First-principles data

According to DFT-r2SCAN, InAsO₄·H₂O [P1̄] has a root mean square displacement (RMSD) of As along the crystallographic a axis at 298 K of 0.076 Å, an As rms displacement from equilibrium along b, ⟨u_b²⟩^(1/2), at 298 K of 0.071 Å, a u_rms of As along c at 298 K of 0.074 Å, a root mean square displacement (RMSD) of O along the crystallographic a axis at 298 K of 0.099 Å, an O rms displacement from equilibrium along b, ⟨u_b²⟩^(1/2), at 298 K of 0.097 Å and a u_rms of O along c at 298 K of 0.117 Å. According to DFT-r2SCAN, SrSbAsO₆ [P312] has a u_rms of O along c at 298 K of 0.089 Å and a root-mean-square displacement of oxygen perpendicular to the c axis at 298 K of 0.081 Å. According to DFT-r2SCAN, HfSnO₄ [I4̄m2] has a u_rms of Hf along c at 298 K of 0.059 Å, a root-mean-square displacement of hafnium perpendicular to the c axis at 298 K of 0.060 Å, a u_rms of Sn along c at 298 K of 0.059 Å, a root-mean-square displacement of tin perpendicular to the c axis at 298 K of 0.060 Å, a u_rms of O along c at 298 K of 0.072 Å and a root-mean-square displacement of oxygen perpendicular to the c axis at 298 K of 0.090 Å. According to DFT-r2SCAN, Mn2TiS4 [Imma] has a root mean square displacement (RMSD) of S along the crystallographic a axis at 298 K of 0.096 Å, a S rms displacement from equilibrium along b, ⟨u_b²⟩^(1/2), at 298 K of 0.100 Å and a u_rms of S along c at 298 K of 0.098 Å. According to DFT-r2SCAN, LiCaAlF6 [P-31c] has a u_rms of Li along c at 298 K of 0.135 Å, a root-mean-square displacement of lithium perpendicular to the c axis at 298 K of 0.108 Å, a u_rms of Ca along c at 298 K of 0.078 Å, a root-mean-square displacement of calcium perpendicular to the c axis at 298 K of 0.091 Å, a u_rms of Al along c at 298 K of 0.084 Å and a root-mean-square displacement of aluminum perpendicular to the c axis at 298 K of 0.078 Å. According to DFT-r2SCAN, SrCuCr₂O₈ [P1̄] has a root mean square displacement (RMSD) of Cr along the crystallographic a axis at 298 K of 0.084 Å, a Cr rms displacement from equilibrium along b, ⟨u_b²⟩^(1/2), at 298 K of 0.080 Å, a u_rms of Cr along c at 298 K of 0.089 Å, a root mean square displacement (RMSD) of O along the crystallographic a axis at 298 K of 0.111 Å, an O rms displacement from equilibrium along b, ⟨u_b²⟩^(1/2), at 298 K of 0.108 Å and a u_rms of O along c at 298 K of 0.120 Å. According to r2SCAN+rVV10, SnB₂O₃F₂ [P31m] has a u_rms of F along c at 298 K of 0.083 Å and a root-mean-square displacement of fluorine perpendicular to the c axis at 298 K of 0.093 Å. At the DFT-r2SCAN level, Li3AlMo2O6(AsO4)2 [P-1] shows a root mean square displacement (RMSD) of O along the crystallographic a axis at 298 K of 0.087 Å, an O rms displacement from equilibrium along b, ⟨u_b²⟩^(1/2), at 298 K of 0.089 Å and a u_rms of O along c at 298 K of 0.093 Å. At the DFT-r2SCAN level, NiC₂N₄H₂ [Pnnm] shows a root mean square displacement (RMSD) of Ni along the crystallographic a axis at 298 K of 0.097 Å, a Ni rms displacement from equilibrium along b, ⟨u_b²⟩^(1/2), at 298 K of 0.082 Å, a u_rms of Ni along c at 298 K of 0.107 Å, a root mean square displacement (RMSD) of C along the crystallographic a axis at 298 K of 0.106 Å, a C rms displacement from equilibrium along b, ⟨u_b²⟩^(1/2), at 298 K of 0.091 Å and a u_rms of C along c at 298 K of 0.109 Å. At the DFT-r2SCAN level, BaMnPF [P4/nmm] shows a u_rms of Ba along c at 298 K of 0.091 Å, a root-mean-square displacement of barium perpendicular to the c axis at 298 K of 0.091 Å, a u_rms of Mn along c at 298 K of 0.094 Å, a root-mean-square displacement of manganese perpendicular to the c axis at 298 K of 0.084 Å, a u_rms of P along c at 298 K of 0.091 Å and a root-mean-square displacement of phosphorus perpendicular to the c axis at 298 K of 0.086 Å. At the DFT-r2SCAN level, La₅Pt₂O₁₂ [C2/m] shows a root mean square displacement (RMSD) of O along the crystallographic a axis at 298 K of 0.083 Å, an O rms displacement from equilibrium along b, ⟨u_b²⟩^(1/2), at 298 K of 0.079 Å and a u_rms of O along c at 298 K of 0.086 Å. At the DFT-r2SCAN level, Chevrel-phase Mo₃Te₄ shows a u_rms of Mo along c at 298 K of 0.086 Å, a root-mean-square displacement of molybdenum perpendicular to the c axis at 298 K of 0.094 Å, a u_rms of Te along c at 298 K of 0.101 Å and a root-mean-square displacement of tellurium perpendicular to the c axis at 298 K of 0.109 Å. At the DFT-r2SCAN level, AgGa(SeO₄)₂ [C2/m] shows a root mean square displacement (RMSD) of Ag along the crystallographic a axis at 298 K of 0.157 Å, an Ag rms displacement from equilibrium along b, ⟨u_b²⟩^(1/2), at 298 K of 0.198 Å, a u_rms of Ag along c at 298 K of 0.106 Å, a root mean square displacement (RMSD) of Ga along the crystallographic a axis at 298 K of 0.099 Å, a Ga rms displacement from equilibrium along b, ⟨u_b²⟩^(1/2), at 298 K of 0.081 Å and a u_rms of Ga along c at 298 K of 0.093 Å. According to DFT-r2SCAN, CsZn4(BO3)3 [P2/c] has a root mean square displacement (RMSD) of Cs along the crystallographic a axis at 298 K of 0.135 Å, a Cs rms displacement from equilibrium along b, ⟨u_b²⟩^(1/2), at 298 K of 0.137 Å, a u_rms of Cs along c at 298 K of 0.113 Å, a root mean square displacement (RMSD) of Zn along the crystallographic a axis at 298 K of 0.102 Å, a Zn rms displacement from equilibrium along b, ⟨u_b²⟩^(1/2), at 298 K of 0.086 Å and a u_rms of Zn along c at 298 K of 0.101 Å. According to DFT-r2SCAN, Zn2ScSbO6 [R3] has a u_rms of Zn along c at 298 K of 0.104 Å, a root-mean-square displacement of zinc perpendicular to the c axis at 298 K of 0.075 Å, a u_rms of Sc along c at 298 K of 0.067 Å, a root-mean-square displacement of scandium perpendicular to the c axis at 298 K of 0.064 Å, a u_rms of Sb along c at 298 K of 0.056 Å and a root-mean-square displacement of antimony perpendicular to the c axis at 298 K of 0.053 Å. At the DFT-r2SCAN level, AgPd₂S₃ [P3̄m1] shows a u_rms of Ag along c at 298 K of 0.108 Å, a root-mean-square displacement of silver perpendicular to the c axis at 298 K of 0.144 Å, a u_rms of Pd along c at 298 K of 0.111 Å, a root-mean-square displacement of palladium perpendicular to the c axis at 298 K of 0.086 Å, a u_rms of S along c at 298 K of 0.118 Å and a root-mean-square displacement of sulfur perpendicular to the c axis at 298 K of 0.100 Å. According to DFT-r2SCAN, LiSr2CoN2 [P42/mnm] has a u_rms of Li along c at 298 K of 0.160 Å, a root-mean-square displacement of lithium perpendicular to the c axis at 298 K of 0.121 Å, a u_rms of Sr along c at 298 K of 0.082 Å, a root-mean-square displacement of strontium perpendicular to the c axis at 298 K of 0.092 Å, a u_rms of Co along c at 298 K of 0.091 Å and a root-mean-square displacement of cobalt perpendicular to the c axis at 298 K of 0.083 Å. According to DFT-r2SCAN, YP₅ [P2₁/m] has a root mean square displacement (RMSD) of Y along the crystallographic a axis at 298 K of 0.088 Å, an Y rms displacement from equilibrium along b, ⟨u_b²⟩^(1/2), at 298 K of 0.076 Å, a u_rms of Y along c at 298 K of 0.075 Å, a root mean square displacement (RMSD) of P along the crystallographic a axis at 298 K of 0.086 Å, a P rms displacement from equilibrium along b, ⟨u_b²⟩^(1/2), at 298 K of 0.081 Å and a u_rms of P along c at 298 K of 0.082 Å. According to DFT-r2SCAN, KScH₂As₂O₈ [C2/c] has a root mean square displacement (RMSD) of O along the crystallographic a axis at 298 K of 0.136 Å, an O rms displacement from equilibrium along b, ⟨u_b²⟩^(1/2), at 298 K of 0.139 Å and a u_rms of O along c at 298 K of 0.114 Å. At the r2SCAN+U level, K2LiMnO4 [C2/m] shows a root mean square displacement (RMSD) of K along the crystallographic a axis at 298 K of 0.133 Å, a K rms displacement from equilibrium along b, ⟨u_b²⟩^(1/2), at 298 K of 0.141 Å, a u_rms of K along c at 298 K of 0.120 Å, a root mean square displacement (RMSD) of Li along the crystallographic a axis at 298 K of 0.129 Å, a Li rms displacement from equilibrium along b, ⟨u_b²⟩^(1/2), at 298 K of 0.110 Å and a u_rms of Li along c at 298 K of 0.122 Å. At the r2SCAN+U level, FeGeF₆ [P1̄] shows a root mean square displacement (RMSD) of F along the crystallographic a axis at 298 K of 0.122 Å, a F rms displacement from equilibrium along b, ⟨u_b²⟩^(1/2), at 298 K of 0.121 Å and a u_rms of F along c at 298 K of 0.122 Å. At the DFT-r2SCAN level, Ca₂ZrSi₄O₁₂ [P2₁/m] shows a root mean square displacement (RMSD) of Si along the crystallographic a axis at 298 K of 0.074 Å, a Si rms displacement from equilibrium along b, ⟨u_b²⟩^(1/2), at 298 K of 0.069 Å, a u_rms of Si along c at 298 K of 0.065 Å, a root mean square displacement (RMSD) of O along the crystallographic a axis at 298 K of 0.103 Å, an O rms displacement from equilibrium along b, ⟨u_b²⟩^(1/2), at 298 K of 0.103 Å and a u_rms of O along c at 298 K of 0.104 Å. At the DFT-r2SCAN level, ScInIrO₆ [P3̄1c] shows a u_rms of O along c at 298 K of 0.082 Å and a root-mean-square displacement of oxygen perpendicular to the c axis at 298 K of 0.075 Å. According to r2SCAN+U, olivine FePO₄ [Pnma] has a root mean square displacement (RMSD) of O along the crystallographic a axis at 298 K of 0.081 Å, an O rms displacement from equilibrium along b, ⟨u_b²⟩^(1/2), at 298 K of 0.088 Å and a u_rms of O along c at 298 K of 0.084 Å.